Computed values

crystal, space group, system, theory, remark, result
Li5Ni3O10Ti2, P-1, -, r2SCAN+U, -, "electrons per atom (filled shells, Ni 3d) 8.2; band centre from the valence band top (filled shells, Ni 3d) -3.03 eV; electrons per atom (filled shells, Ti 3d) 1.9; band centre from the valence band top (filled shells, Ti 3d) -3.72 eV; electrons per atom (filled shells, O 2p) 5.1; band centre from the valence band top (filled shells, O 2p) -2.92 eV"
TaW3, Cmmm, -, r2SCAN, -, interband ε2 (0.5 eV) 58; interband ε2 (0.75 eV) 36; interband ε2 (1 eV) 35; interband ε2 (1.25 eV) 34; interband ε2 (1.5 eV) 31; interband ε2 (2 eV) 24
Na5PS, P4/mmm, -, PBEsol, -, lowest optical phonon at the zone centre (negative if imaginary) 85.18 cm⁻¹
AgCoZr4, P4/mcc, -, r2SCAN, -, unscreened plasma energy of free electrons 2.14 eV; lowest plasmon 15.55 eV; plasmonic quality −ε1/ε2 at 633 nm 0.35; sunlight absorbed by an opaque piece 36 %; daylight through a 10 nm film 26 %; width of hyperbolic range 0.00 eV
CaLa2N2, Immm, -, HSE06, -, computed band gap 0.00 eV
LuTe3, Cmcm, free carriers (electrons), r2SCAN with spin–orbit coupling, "The undoped crystal's own electrons and holes change the coefficient by 10 μV/K or more up to 10²¹ per cm³ at 300 K, up to 10²¹ at 600 K and up to 10²¹ at 900 K, and the second set's often at heavier doping and lower temperature too. Those values hang on the overlap, and on giving electrons and holes the same relaxation time. r2SCAN can close a real gap", Seebeck coefficient at 600 K (doping 1e+18 per cm³) -7 μV/K; Seebeck coefficient at 600 K (doping 1e+19 per cm³) -7 μV/K; Seebeck coefficient at 600 K (doping 1e+20 per cm³) -7 μV/K
GaPdRuSc, F-43m, -, r2SCAN, -, interband ε2 (0.5 eV) 55; interband ε2 (0.75 eV) 56; interband ε2 (1 eV) 45; interband ε2 (1.25 eV) 33; interband ε2 (1.5 eV) 22; interband ε2 (2 eV) 15
SrMgP3O2N5, P21/c, "interstitial H, in the growth that favours it most", r2SCAN with HSE06 band edges, -, formation energy with Fermi level at valence band top (charge +1) -0.72 eV; formation energy with Fermi level at valence band top (charge 0) 3.38 eV; formation energy with Fermi level at valence band top (charge -1) 5.55 eV
YP7, P21/c, -, r2SCAN, -, mean Bader charge (Y) 1.91 e; mean Bader charge (P) -0.27 e
Ba2Bi4Sb, I4/mmm, -, r2SCAN+rVV10, -, shear modulus 16.1 GPa; Young's modulus 42.7 GPa; Poisson ratio 0.32; density 8.04 g/cm³; hydrostatic bulk modulus 39.9 GPa; universal anisotropy index 1.2
LiMn2O10P2, P1, -, r2SCAN+U, -, "electrons per atom (filled shells, Mn 3d) 4.7; band centre from the valence band top (filled shells, Mn 3d) -4.19 eV; electrons per atom (filled shells, P 3p) 1.0; band centre from the valence band top (filled shells, P 3p) -5.42 eV; electrons per atom (filled shells, O 2p) 4.9; band centre from the valence band top (filled shells, O 2p) -3.06 eV"
BiSc5Se4, Immm, -, PBEsol, -, elastic Debye temperature 317.3 K
Li4IBrCl2, Pmn21, -, r2SCAN+rVV10, -, field gradient Vzz (I) -3.51 ×10²¹ V/m²; field gradient's asymmetry (I) 0.65; quadrupole coupling size (I) 58.4 MHz; highest NQR line (I) 16.4 MHz; field gradient Vzz (Br) 3.05 ×10²¹ V/m²; field gradient's asymmetry (Br) 0.77
FePd3Au, C2/c, -, r2SCAN, -, states at the Fermi level 0.58 per eV per atom
AlCo6Ge, P4/mmm, (113)-oriented surface, r2SCAN, -, surface energy 2.16 J/m²
C28H26Cl6N4Pt, P-1, -, r2SCAN+rVV10, -, "electrons per atom (filled shells, N 2p) 3.6; band centre from the valence band top (filled shells, N 2p) -5.11 eV; electrons per atom (filled shells, H 1s) 0.7; band centre from the valence band top (filled shells, H 1s) -5.31 eV; electrons per atom (filled shells, Pt 5d) 8.0; band centre from the valence band top (filled shells, Pt 5d) -3.24 eV"